Simulation summary

Within r2SCAN meta-GGA, BaCO3 in C2/c is found to have a mean Bader basin volume (Ba) of 24.9 Å³, a mean Bader basin volume (C) of 3.5 Å³ and a mean Bader basin volume (O) of 16.5 Å³.